BCoMo (space group Pnma) was studied in r2SCAN+rVV10, where its center of gravity of the occupied Co d-projected DOS equals -2.40 eV.